1. wurtzite-derived Mg2N3P, +2% equibiaxial strain in (100), other strain components zero: DFT (r2SCAN) mean distance to the nearest neighbour 1.790 Å, shortest distance from N to its first shell of neighbours 1.623 Å, longest distance from N to its first shell of neighbours 1.708 Å
2. CrMoN7Ti5 [R3m, no. 160], constrained to the CrTi5HfN7 lattice: DFT (PBEsol) mean distance to the nearest neighbour 2.101 Å, mean distance from the Mo site to its 6 nearest neighbours 2.164 Å
3. AgLiNb2Pd2 [Amm2, no. 38], constrained to the Zr2Pd2LiAg lattice: DFT (r2SCAN) mean distance to the nearest neighbour 2.806 Å, mean distance from the Nb site to its 10 nearest neighbours 2.875 Å
4. FeRbS2 [C2/c, no. 15], (001) facet, film thickness 4.8 Å: DFT (PBEsol) mean distance to the nearest neighbour 2.411 Å, distance between the film's outermost nuclei 3.529 Å, shortest distance between two atoms 2.061 Å
5. LuSeO3Cl [Pnma], (010) surface, 3.4 Å film: hybrid DFT (HSE06) mean distance to the nearest neighbour 1.936 Å, distance between the film's outermost nuclei 2.515 Å, shortest distance between two atoms 1.692 Å
6. α-silver gallate [R-3m, no. 166], +4.5% shear deformation between [1-100] and [11-20]: DFT (PBEsol) mean distance to the nearest neighbour 1.999 Å, shortest distance from Ag to its first shell of neighbours 2.084 Å, longest distance from Ag to its first shell of neighbours 2.084 Å
7. La2CdO2 [I4/mmm], on the lattice of La2ZnO2: DFT (PBEsol) mean distance to the nearest neighbour 2.587 Å, mean distance from the Cd site to its 22 nearest neighbours 3.787 Å
8. In4La3Mg2 [C2/m, no. 12], (001) facet, film thickness 17.2 Å: DFT (r2SCAN) mean distance to the nearest neighbour 3.048 Å, distance between the film's outermost nuclei 14.91 Å, shortest distance between two atoms 2.877 Å
9. PdPt2Ti2 [P4/mbm, no. 127], (100) facet, film thickness 10.9 Å: DFT (r2SCAN) mean distance to the nearest neighbour 2.624 Å, distance between the film's outermost nuclei 9.843 Å, shortest distance between two atoms 2.533 Å
10. Mg2CdO3 [I4/mmm], on the lattice of Mg2ZnO3: DFT (PBEsol) mean distance to the nearest neighbour 2.026 Å, mean distance from the Cd site to its 6 nearest neighbours 2.152 Å
11. PPt5Ti [P4/mmm, no. 123], +2.25% shear deformation between [110] and [001]: DFT (r2SCAN) mean distance to the nearest neighbour 2.527 Å, shortest distance from Pt to its first shell of neighbours 2.431 Å, longest distance from Pt to its first shell of neighbours 2.806 Å
12. HfMoS3Te [P3m1], +1.6% biaxial strain in the (0001) plane, other dimensions held: r2SCAN+rVV10 mean distance to the nearest neighbour 2.552 Å, shortest distance from S to its first shell of neighbours 2.460 Å, longest distance from S to its first shell of neighbours 2.563 Å